HSE06 + spin-orbit coupling run on NaSbF6 (sodium antimony hexafluoride) [Fm-3m], valence-band holes (remark: The holes are so heavy that they may hop rather than move in bands, which the calculation assumes) finished: Seebeck coefficient at 900 K and a carrier concentration of 1e+18 cm⁻³ = 904 μV/K, Seebeck coefficient at 900 K and a carrier concentration of 1e+19 cm⁻³ = 705 μV/K, Seebeck coefficient at 900 K and a carrier concentration of 1e+20 cm⁻³ = 507 μV/K, Seebeck coefficient at 900 K and a carrier concentration of 1e+21 cm⁻³ = 308 μV/K
HSE06 + spin-orbit coupling run on alpha-NaFeO2-type KBiSe2, valence-band holes finished: Seebeck coefficient at 900 K and a carrier concentration of 1e+18 cm⁻³ = 641 μV/K, Seebeck coefficient at 900 K and a carrier concentration of 1e+19 cm⁻³ = 632 μV/K, Seebeck coefficient at 900 K and a carrier concentration of 1e+20 cm⁻³ = 435 μV/K, Seebeck coefficient at 900 K and a carrier concentration of 1e+21 cm⁻³ = 235 μV/K
HSE06 + spin-orbit coupling run on Y3CuGeSe7 [P63], electrons finished: Seebeck coefficient at 900 K and a carrier concentration of 1e+18 cm⁻³ = -621 μV/K, Seebeck coefficient at 900 K and a carrier concentration of 1e+19 cm⁻³ = -423 μV/K, Seebeck coefficient at 900 K and a carrier concentration of 1e+20 cm⁻³ = -232 μV/K, Seebeck coefficient at 900 K and a carrier concentration of 1e+21 cm⁻³ = -70 μV/K
hybrid DFT (HSE06) run on CsNdTe2 [R-3m], mobile electrons finished: Seebeck coefficient at 900 K and a carrier concentration of 1e+18 cm⁻³ = -665 μV/K, Seebeck coefficient at 900 K and a carrier concentration of 1e+19 cm⁻³ = -467 μV/K, Seebeck coefficient at 900 K and a carrier concentration of 1e+20 cm⁻³ = -273 μV/K, Seebeck coefficient at 900 K and a carrier concentration of 1e+21 cm⁻³ = -108 μV/K
hybrid DFT (HSE06) run on SrSm2Al2O7 [I4/mmm], holes finished: Seebeck coefficient at 900 K and a carrier concentration of 1e+18 cm⁻³ = 810 μV/K, Seebeck coefficient at 900 K and a carrier concentration of 1e+19 cm⁻³ = 612 μV/K, Seebeck coefficient at 900 K and a carrier concentration of 1e+20 cm⁻³ = 415 μV/K, Seebeck coefficient at 900 K and a carrier concentration of 1e+21 cm⁻³ = 232 μV/K
HSE06 + spin-orbit coupling run on InNb3O9 [P2_1], mobile electrons finished: Seebeck coefficient at 900 K and a carrier concentration of 1e+18 cm⁻³ = -676 μV/K, Seebeck coefficient at 900 K and a carrier concentration of 1e+19 cm⁻³ = -479 μV/K, Seebeck coefficient at 900 K and a carrier concentration of 1e+20 cm⁻³ = -285 μV/K, Seebeck coefficient at 900 K and a carrier concentration of 1e+21 cm⁻³ = -120 μV/K
HSE06 + spin-orbit coupling run on Hg(NO3)(OH) (mercury(II) hydroxide nitrate) [P2_1/c], valence-band holes (remark: The holes are so heavy that they may hop rather than move in bands, which the calculation assumes) finished: Seebeck coefficient at 900 K and a carrier concentration of 1e+18 cm⁻³ = 858 μV/K, Seebeck coefficient at 900 K and a carrier concentration of 1e+19 cm⁻³ = 660 μV/K, Seebeck coefficient at 900 K and a carrier concentration of 1e+20 cm⁻³ = 462 μV/K, Seebeck coefficient at 900 K and a carrier concentration of 1e+21 cm⁻³ = 263 μV/K
r2SCAN + spin-orbit coupling run on CaZr4O9 [C2/m], electrons finished: Seebeck coefficient at 900 K and a carrier concentration of 1e+18 cm⁻³ = -643 μV/K, Seebeck coefficient at 900 K and a carrier concentration of 1e+19 cm⁻³ = -444 μV/K, Seebeck coefficient at 900 K and a carrier concentration of 1e+20 cm⁻³ = -247 μV/K, Seebeck coefficient at 900 K and a carrier concentration of 1e+21 cm⁻³ = -58 μV/K
r2SCAN + spin-orbit coupling run on ErAs [Fm-3m], holes (remark: The undoped crystal's own electrons and holes change the coefficient by 10 μV/K or more up to 10²⁰ per cm³ at 300 K, up to 10²¹ at 600 K and up to 10²¹ at 900 K, and the second set's often at heavier doping and lower temperature too. Those values, of which some even have their sign reversed, hang on the overlap, and on giving electrons and holes the same relaxation time. r2SCAN can close a real gap. In the DFT code and without spin-orbit coupling, HSE06 gives these bands no gap) finished: Seebeck coefficient at 900 K and a carrier concentration of 1e+18 cm⁻³ = -19 μV/K, Seebeck coefficient at 900 K and a carrier concentration of 1e+19 cm⁻³ = -19 μV/K, Seebeck coefficient at 900 K and a carrier concentration of 1e+20 cm⁻³ = -15 μV/K, Seebeck coefficient at 900 K and a carrier concentration of 1e+21 cm⁻³ = 27 μV/K
r2SCAN + spin-orbit coupling run on ScCuSi [P-62m], valence-band holes (remark: The undoped crystal's own electrons and holes change the coefficient by 10 μV/K or more up to 10²¹ per cm³ at 300 K, up to 10²¹ at 600 K and up to 10²¹ at 900 K, and the second set's often at heavier doping and lower temperature too. Those values, of which some even have their sign reversed, hang on the overlap, and on giving electrons and holes the same relaxation time. r2SCAN can close a real gap. HSE06 gives these bands no gap) finished: Seebeck coefficient at 900 K and a carrier concentration of 1e+18 cm⁻³ = -4 μV/K, Seebeck coefficient at 900 K and a carrier concentration of 1e+19 cm⁻³ = -4 μV/K, Seebeck coefficient at 900 K and a carrier concentration of 1e+20 cm⁻³ = -3 μV/K, Seebeck coefficient at 900 K and a carrier concentration of 1e+21 cm⁻³ = 11 μV/K
r2SCAN + spin-orbit coupling run on Ba3Al2S6 [C2/c], valence-band holes finished: Seebeck coefficient at 900 K and a carrier concentration of 1e+18 cm⁻³ = 732 μV/K, Seebeck coefficient at 900 K and a carrier concentration of 1e+19 cm⁻³ = 534 μV/K, Seebeck coefficient at 900 K and a carrier concentration of 1e+20 cm⁻³ = 338 μV/K, Seebeck coefficient at 900 K and a carrier concentration of 1e+21 cm⁻³ = 153 μV/K
r2SCAN + spin-orbit coupling run on ordered AgSn0.5Si0.5Te2 [Fmm2], mobile electrons (remark: The undoped crystal's own electrons and holes change the coefficient by 10 μV/K or more up to 10¹⁸ per cm³ at 600 K and up to 10¹⁹ at 900 K, and the second set's often at heavier doping and lower temperature too. Those values hang on the gap, and on giving electrons and holes the same relaxation time. r2SCAN usually makes a gap too narrow. HSE06 gives these bands a gap of 0.70 eV) finished: Seebeck coefficient at 900 K and a carrier concentration of 1e+18 cm⁻³ = -105 μV/K, Seebeck coefficient at 900 K and a carrier concentration of 1e+19 cm⁻³ = -259 μV/K, Seebeck coefficient at 900 K and a carrier concentration of 1e+20 cm⁻³ = -201 μV/K, Seebeck coefficient at 900 K and a carrier concentration of 1e+21 cm⁻³ = -124 μV/K
r2SCAN + spin-orbit coupling run on double perovskite Ca2TiSiO6, mobile electrons finished: Seebeck coefficient at 900 K and a carrier concentration of 1e+18 cm⁻³ = -820 μV/K, Seebeck coefficient at 900 K and a carrier concentration of 1e+19 cm⁻³ = -622 μV/K, Seebeck coefficient at 900 K and a carrier concentration of 1e+20 cm⁻³ = -424 μV/K, Seebeck coefficient at 900 K and a carrier concentration of 1e+21 cm⁻³ = -231 μV/K
HSE06 + spin-orbit coupling run on Bi2Ge3Te6 [R-3m], mobile electrons finished: Seebeck coefficient at 900 K and a carrier concentration of 1e+20 cm⁻³ = -119 μV/K
HSE06 + spin-orbit coupling run on Zr3WN6 [Cmc2_1], valence-band holes finished: Seebeck coefficient at 900 K and a carrier concentration of 1e+18 cm⁻³ = 772 μV/K, Seebeck coefficient at 900 K and a carrier concentration of 1e+19 cm⁻³ = 574 μV/K, Seebeck coefficient at 900 K and a carrier concentration of 1e+20 cm⁻³ = 376 μV/K, Seebeck coefficient at 900 K and a carrier concentration of 1e+21 cm⁻³ = 184 μV/K
r2SCAN + spin-orbit coupling run on Rb2O2H2SeCl4 [Cmc2_1], mobile electrons finished: Seebeck coefficient at 900 K and a carrier concentration of 1e+18 cm⁻³ = -740 μV/K, Seebeck coefficient at 900 K and a carrier concentration of 1e+19 cm⁻³ = -541 μV/K, Seebeck coefficient at 900 K and a carrier concentration of 1e+20 cm⁻³ = -343 μV/K, Seebeck coefficient at 900 K and a carrier concentration of 1e+21 cm⁻³ = -142 μV/K
HSE06 + spin-orbit coupling run on CdSnAsP [Cc], valence-band holes finished: Seebeck coefficient at 900 K and a carrier concentration of 1e+18 cm⁻³ = 547 μV/K, Seebeck coefficient at 900 K and a carrier concentration of 1e+19 cm⁻³ = 439 μV/K, Seebeck coefficient at 900 K and a carrier concentration of 1e+20 cm⁻³ = 256 μV/K, Seebeck coefficient at 900 K and a carrier concentration of 1e+21 cm⁻³ = 111 μV/K
HSE06 + spin-orbit coupling run on Sc3VO7 [C222_1], mobile electrons finished: Seebeck coefficient at 900 K and a carrier concentration of 1e+18 cm⁻³ = -775 μV/K, Seebeck coefficient at 900 K and a carrier concentration of 1e+19 cm⁻³ = -577 μV/K, Seebeck coefficient at 900 K and a carrier concentration of 1e+20 cm⁻³ = -380 μV/K, Seebeck coefficient at 900 K and a carrier concentration of 1e+21 cm⁻³ = -191 μV/K
HSE06 + spin-orbit coupling run on Zn(IO3)2 [P21], electrons finished: Seebeck coefficient at 900 K and a carrier concentration of 1e+18 cm⁻³ = -762 μV/K, Seebeck coefficient at 900 K and a carrier concentration of 1e+19 cm⁻³ = -564 μV/K, Seebeck coefficient at 900 K and a carrier concentration of 1e+20 cm⁻³ = -365 μV/K, Seebeck coefficient at 900 K and a carrier concentration of 1e+21 cm⁻³ = -168 μV/K
HSE06 + spin-orbit coupling run on Ba2MgB2S6 [C2/m], valence-band holes finished: Seebeck coefficient at 900 K and a carrier concentration of 1e+18 cm⁻³ = 696 μV/K, Seebeck coefficient at 900 K and a carrier concentration of 1e+19 cm⁻³ = 497 μV/K, Seebeck coefficient at 900 K and a carrier concentration of 1e+20 cm⁻³ = 300 μV/K, Seebeck coefficient at 900 K and a carrier concentration of 1e+21 cm⁻³ = 116 μV/K
HSE06 + spin-orbit coupling run on LaNb3O9 [P2_1/m], valence-band holes (remark: The holes are so heavy that they may hop rather than move in bands, which the calculation assumes) finished: Seebeck coefficient at 900 K and a carrier concentration of 1e+18 cm⁻³ = 882 μV/K, Seebeck coefficient at 900 K and a carrier concentration of 1e+19 cm⁻³ = 684 μV/K, Seebeck coefficient at 900 K and a carrier concentration of 1e+20 cm⁻³ = 486 μV/K, Seebeck coefficient at 900 K and a carrier concentration of 1e+21 cm⁻³ = 288 μV/K
HSE06 + spin-orbit coupling run on ScRhF6 [R-3], valence-band holes (remark: The holes are so heavy that they may hop rather than move in bands, which the calculation assumes) finished: Seebeck coefficient at 900 K and a carrier concentration of 1e+18 cm⁻³ = 902 μV/K, Seebeck coefficient at 900 K and a carrier concentration of 1e+19 cm⁻³ = 703 μV/K, Seebeck coefficient at 900 K and a carrier concentration of 1e+20 cm⁻³ = 505 μV/K, Seebeck coefficient at 900 K and a carrier concentration of 1e+21 cm⁻³ = 306 μV/K
r2SCAN + spin-orbit coupling run on GeO (germanous oxide) [Pmn2_1], mobile electrons finished: Seebeck coefficient at 900 K and a carrier concentration of 1e+18 cm⁻³ = -659 μV/K, Seebeck coefficient at 900 K and a carrier concentration of 1e+19 cm⁻³ = -465 μV/K, Seebeck coefficient at 900 K and a carrier concentration of 1e+20 cm⁻³ = -270 μV/K, Seebeck coefficient at 900 K and a carrier concentration of 1e+21 cm⁻³ = -106 μV/K
r2SCAN + spin-orbit coupling run on AgCd2GaS4 [I-42m], mobile electrons finished: Seebeck coefficient at 900 K and a carrier concentration of 1e+18 cm⁻³ = -415 μV/K, Seebeck coefficient at 900 K and a carrier concentration of 1e+19 cm⁻³ = -225 μV/K, Seebeck coefficient at 900 K and a carrier concentration of 1e+20 cm⁻³ = -82 μV/K